Calculated properties

HSE06, on the structure from r2SCAN gives NaCuZrS3 (Cmcm) a HSE06 electronic dielectric constant of 6.87. HSE06, on the structure from r2SCAN predicts that AlGeSe (R-3m) has a HSE06 electronic dielectric constant of 7.10.